With r²SCAN, we obtain for ZrVSb (I4/mmm) (remark: metallic, and in good metals electrons carry most of the heat) a B/G ratio of 2.62, a speed of longitudinal sound waves of 4.88 km/s, a speed of sound (transverse waves) of 2.46 km/s, an average sound velocity of 2.75 km/s, a T_D of 303 K and a minimum lattice thermal conductivity of 0.74 W m-1 K-1.

Calculations on ordered ZnSiAs₁.₅P₀.₅ (C2) (evaluated at temperature T = 300 K) with r²SCAN yield a lattice contribution to the thermal conductivity of 21 W m-1 K-1, a lattice thermal conductivity κ_l in the absence of isotopic disorder of 21 W m-1 K-1, a lattice thermal conductivity at a grain size of 100 nm of 6.5 W m-1 K-1, a thermal diffusivity due to phonons of 12 mm²/s, a constant-volume heat capacity of 1.76 MJ/(m³ K) and an anharmonic phonon linewidth as a percentage of phonon frequency (weighted by heat capacity) of 0.65.

With r²SCAN+rVV10, we obtain for Rb₂Li₂CaBr₆ (C2/m) an E_hull of 71 meV atom⁻¹, an atomisation energy per atom of 3.39 eV per atom and a mass density of 3.20 g cm⁻³.

With r²SCAN+U, we obtain for MgV₄O₁₀ (P-1) a bulk modulus of 68 GPa.

Calculations on Ba₃MgRuIrO₉ (P-3m1) with r²SCAN yield a volume of 13.7 Å³ per atom.

Calculations on NaBaLaBr₆ (P3) (under biaxial strain of +1% in the (0001) plane, other dimensions fixed) with TASK (remark: doubtful) yield a hole eff. mass (directional harmonic avg.) of 2.102 m_0.

With r²SCAN, we obtain for YbZrAs₂ (R-3m) an imaginary dielectric function ε_2 (interband only) at 3 eV of 8.3 and an imaginary dielectric function ε_2 (interband only) at 5 eV of 10.

Calculations on alpha-MnMoO4-type CrVO4 (C2/m) with HSE yield a max. abs. magnetic moment per Cr atom (within atomic spheres) of 2.37 μ_B. As measured, CrVO4 (CrVO4 type, Cmcm) has an ordered moment of 2.1 μB (for Cr, neutron diffraction).

With r²SCAN with HSE06 band edges, we obtain for a fluorine atom occupying a sulfur lattice site in hawleyite (cadmium sulphide) (at the allowed chemical potentials that minimize its formation energy) (remark: further charges may be stable) a formation energy at the VBM for charge state +1 of -0.67 eV and a formation energy at the VBM for charge state 0 of 1.41 eV.

With r²SCAN+rVV10, we obtain for BaNi₄Bi₁₂ (Im-3) a volume of 26.5 Å³ per atom.

With r²SCAN+rVV10, we obtain for melt-quenched amorphous Ge–Sb–Se (31 at.% Ge, 36 at.% Sb and 33 at.% Se) (remark: a learned potential made the glass; this method failed its lab check; its conductivities tend to be low) a κ_AF at 100 K of 0.159 W m-1 K-1, a κ_AF at 150 K of 0.167 W m-1 K-1, a κ_AF at 200 K of 0.171 W m-1 K-1, a κ_AF at 250 K of 0.172 W m-1 K-1, a κ_AF at 400 K of 0.174 W m-1 K-1 and a κ_AF at 500 K of 0.174 W m-1 K-1.

Calculations on a small electron polaron in spinel Y₂MgS₄ with r²SCAN (remark: no self-trapped carrier was found) yield a trapping energy E_trap of 0.00 eV.

With r²SCAN, we obtain for SrLa2F8 (Cm) (remark: elastically unstable) an elastic constant C44 of 18.2 GPa, an elastic constant C55 of 22.2 GPa, an elastic constant C66 of 5.3 GPa, an elastic constant C15 of 1.0 GPa, an elastic constant C25 of 4.1 GPa and an elastic constant C35 of -5.2 GPa.

With r²SCAN+U, we obtain for inverse spinel copper ferrite (Imma) (evaluated at temperature T = 300 K) a lattice thermal conductivity (κ_l) along [100] of 18 W m-1 K-1, a κ_L along b of 19 W m-1 K-1 and a lattice thermal conductivity along the c axis of 12 W m-1 K-1. Experiment gives CuFe2O4 (phase not stated) a thermal conductivity of 6.28 W/(m K) (298 K, approximate).

With r²SCAN+U, we obtain for Ca₂TaMoO₆ (P2₁/c) a V_zz at the Ca nucleus of -2.35 ×10²¹ V/m², an EFG asymmetry (Ca) of 0.31, a Ca NQCC (absolute value) of 2.32 MHz, a highest Ca NQR frequency of 0.492 MHz, a V_zz at the Mo nucleus of -1.19 ×10²¹ V/m² and an EFG asymmetry (Mo) of 0.70.

Calculations on wolframite indium tantalate ((001) plane strained biaxially by +0.5%) with HSE06+BSE yield an E_B of the lowest-lying direct exciton of 0.538 eV, an energy of the first bright exciton of 4.977 eV and a RI at 589 nm (incl. excitons) of 2.236.

With r²SCAN, we obtain for Pd₃Ni₄ (Imm2) (NM calculation) (remark: doubtful: it includes the strain energy of another functional's geometry) a total energy relative to the FM-initialised calculation of 164.0 meV per Ni atom.

Calculations on Sr₃Ga₂O₆ (Cmce) with HSE yield a computed bandgap energy of 3.23 eV.

Calculations on Ba₂SrBiO₆ (P-31c) with r²SCAN yield an O spin moment magnitude (with SOC) of 0.16 μ_B and a net spin moment μ_S from a spin-orbit calculation of 1.00 μB per formula unit.

Calculations on CoRh₆Ga₅ (Immm) with r²SCAN yield an unscreened plasma frequency of 3.70 eV, a Fermi-surface rms average of v_F of 6.19 ×10⁵ m/s, a ρλ of 24.8 ×10⁻¹⁶ Ω m², a plasma frequency along the direction where it is lowest of 3.55 eV, a plasma frequency along the direction where it is highest of 3.96 eV and a ρλ product along the best axis of 21.7 ×10⁻¹⁶ Ω m².

With r²SCAN+rVV10, we obtain for CsTa₃O₆ (R-3) a heat of formation of -2.67 eV per atom.

Calculations on the (011) Cs₂MnSnTe₄ surface (Fddd) (Cs-terminated, with Te beneath, from the bulk band edges) with HSE yield a surface EA of 2.71 eV.

With r²SCAN with spin–orbit coupling, we obtain for C16H17NSi (P21/m) a spin splitting of the valence band of 0.00 meV, a k-linear spin-splitting coefficient of the valence band of 0.00 eV Å, a spin splitting of the conduction band of 0.00 meV and a conduction-band spin-splitting coefficient α of 0.00 eV Å.

With r²SCAN, we obtain for Mg₂AgIn (I4/mmm) a CIE L* of 92, a redness (a*) of -1, a yellowness (b*) of -1 and a chroma C* of 1.